Computed values

Q: What does PET-OMAD-S (machine-learned potential) give for tetragonal ordered Zr₀.₅Ti₀.₅O₂ in P4̄m2?
A: The unit cell volume is 62.31 Å³ and the number of atoms in the cell is 6.

Task: estimate the DFT (r2SCAN) result for Sr2PtZrO6 in Fm-3m.
Answer: volume of the conventional unit cell 527.2 Å³ and number of atoms in the cell 40

Task: estimate the r²SCAN+D3(BJ) result for TaTe2 in P63/mmc.
Answer: unit cell volume 164.4 Å³ and number of formula units Z 2

Q: What does hybrid DFT (HSE06) give for Al5P2As2N in R3m?
A: The volume of the unit cell (hexagonal axes) is 577.3 Å³ and the number of formula units Z is 3.

Task: estimate the DFT (r2SCAN) result for tetragonal SrMg₄Ge₃ in P4/mmm.
Answer: volume of the unit cell (Z = 1) 180.6 Å³

Q: What does hybrid DFT (HSE06) give for Na3SeF in Pm-3m?
A: The volume of the conventional unit cell (5 atoms) is 91.31 Å³.

Task: estimate the DFT (r2SCAN) result for monoclinic Sr₂ScRuO₆ in C2/m.
Answer: cell volume V (Z = 2) 253.0 Å³

Task: estimate the DFT (r2SCAN) result for InIr2O6 in P21/m.
Answer: unit cell volume 206.8 Å³ and number of formula units Z 2

Q: What does DFT (r2SCAN) give for cubic CuCd in Fd3̄m?
A: The conventional cell volume (16 atoms) is 255.9 Å³.

Task: estimate the MACE-MPA-0 (machine-learned potential) result for rhombohedral calcium nitride bromide in R3̄m.
Answer: volume of the unit cell (hexagonal axes, Z = 3) 247.8 Å³

Q: What does DFT (LDA) give for L12 scandium trialuminide?
A: The unit cell volume (4 atoms) is 65.67 Å³ and the volume per atom is 16.42 Å³.

Q: What does r²SCAN+rVV10 give for Hf2MoTe2 in I4/mmm?
A: The unit cell volume (Z = 2) is 232.9 Å³.

Q: What does optB86b-vdW give for NaN3 in R-3m?
A: The volume of the conventional unit cell (hexagonal axes, Z = 3) is 172.5 Å³.

Q: What does r²SCAN+U give for tetragonal MoO(PO₄) in P4/n?
A: The unit-cell volume (Z = 2) is 164.4 Å³.

Q: What does DFT-PBEsol give for triclinic Al₄Si₂SeS in P1?
A: The volume of the unit cell is 359.3 Å³ and the number of formula units Z is 2.

Task: estimate the DFT (r2SCAN) result for hexagonal RbScO₂ in P6₃/mmc.
Answer: cell volume V 116.9 Å³ and number of formula units Z 2